Within r2SCAN+rVV10, TaO2 (space group I41/amd) is found to have a total magnetic moment per atom of 0.00 μ_B/atom.

Within r2SCAN, rhombohedral Ir9Ca2B6 (space group R-3m) is found to have a total magnetic moment per atom of 0.00 μ_B/atom.

Within PBEsol, ThTc2B2 (space group Fddd) is found to have a total magnetic moment per atom of 0.00 μ_B/atom.

Within r2SCAN, rhombohedral BeOsB3 (space group R3m) is found to have a total magnetic moment per atom of 0.00 μ_B/atom.

Within r2SCAN, orthorhombic SnNiLu (space group Pnma) is found to have a total magnetic moment per atom of 0.00 μ_B/atom.

Ca2Pd3Zn (space group R-3m) was studied in PBEsol, where its total magnetic moment per atom equals 0.00 μ_B/atom.

Ti2AlSb3 (space group P-4m2) was studied in r2SCAN, where its total magnetic moment per atom equals 0.00 μ_B/atom.

monoclinic TiHfPb2O6 (space group Cm) was studied in HSE06, where its total magnetic moment per atom equals 0.00 μ_B/atom.

trigonal Ta5Ti4C8Cl2 (space group P3m1) was studied in r2SCAN+rVV10, where its total magnetic moment per atom equals 0.00 μ_B/atom.

Within r2SCAN, rhombohedral Sn2PtFeTa2 (space group R3m) is found to have a total magnetic moment per atom of 0.00 μ_B/atom.

Within r2SCAN+rVV10, orthorhombic PtCo2Cs2Se4 (space group Fmmm) is found to have a total magnetic moment per atom of 0.00 μ_B/atom.

Within r2SCAN, cubic Zr3MgP4 (space group Pm-3m) is found to have a total magnetic moment per atom of 0.00 μ_B/atom.

Within r2SCAN, monoclinic ZnS2O7 (space group C2/c) is found to have a total magnetic moment per atom of 0.00 μ_B/atom.

Within r2SCAN, orthorhombic Li3CN5 (space group Cmme) is found to have a total magnetic moment per atom of 0.00 μ_B/atom.

tetragonal Zn4SiTe6 (space group P-42m) was studied in r2SCAN+rVV10, where its total magnetic moment per atom equals 0.00 μ_B/atom.

Within r2SCAN, rhombohedral ThSrAs2 (space group R-3m) is found to have a total magnetic moment per atom of 0.00 μ_B/atom.

cubic Mg3Dy (space group Fm-3m) was studied in r2SCAN (remark: 4f moments left out), where its total magnetic moment per atom equals 0.00 μ_B/atom.

Within PBE, DyWB3 (space group P21/m) (remark: 4f moments left out) is found to have a total magnetic moment per atom of 0.00 μ_B/atom.

Within r2SCAN+rVV10, tetragonal SnAuRbPo3 (space group P4cc) is found to have a total magnetic moment per atom of 0.00 μ_B/atom.

trigonal BrCl (space group P3121) was studied in r2SCAN+D4, where its total magnetic moment per atom equals 0.00 μ_B/atom.

Within r2SCAN, trigonal Bi2TeS2 (space group P3m1) is found to have a total magnetic moment per atom of 0.00 μ_B/atom.

RbSc2SbS5 (space group Fmmm) was studied in r2SCAN, where its total magnetic moment per atom equals 0.00 μ_B/atom.

Within r2SCAN, WAs2 (space group C2/m) is found to have a total magnetic moment per atom of 0.00 μ_B/atom.

Within r2SCAN, tetragonal Sc2Sr3O5Cl2 (space group I4/mmm) is found to have a total magnetic moment per atom of 0.00 μ_B/atom.

Ti3Mo2As4 (space group Cm) was studied in r2SCAN, where its total magnetic moment per atom equals 0.00 μ_B/atom.

Within PBEsol, CoFe (space group Cmmm) is found to have a total magnetic moment per atom of 2.17 μ_B/atom. Experiment gives CoFe (Pm-3m) a saturation moment per atom of 2.42 μB (ordered alloy).

tetragonal VLuGe (space group P4/nmm) was studied in r2SCAN (remark: the magnetic order is undecided), where its total magnetic moment per atom equals 0.21 μ_B/atom.

Within HSE06+D3, rhombohedral Li6NBr3 (space group R-3) is found to have a total magnetic moment per atom of 0.00 μ_B/atom.

cubic SnCo2Li (space group Fm-3m) was studied in r2SCAN, where its total magnetic moment per atom equals 0.75 μ_B/atom.

tetragonal Ga2Sr3N2H (space group I4/mmm) was studied in r2SCAN, where its total magnetic moment per atom equals 0.00 μ_B/atom.

Within r2SCAN, trigonal Ga4YbSrH4 (space group P-3m1) is found to have a total magnetic moment per atom of 0.00 μ_B/atom.

rhombohedral Pb8TlCs6 (space group R-3) was studied in r2SCAN+rVV10, where its total magnetic moment per atom equals 0.00 μ_B/atom.